Simulation summary

Compound & Symmetry & Method & μn (directional avg., T = 300 K) [cm² V⁻¹ s⁻¹] & Mean electron mobility in the plane of strain at room temperature [cm² V⁻¹ s⁻¹] & Electron mobility μe normal to the strain plane at room temperature [cm² V⁻¹ s⁻¹] \\
\hline
BeO & F-43m & PBEsol on HSE06 bands + SOC & 858.3 & 858.3 & 858.3 \\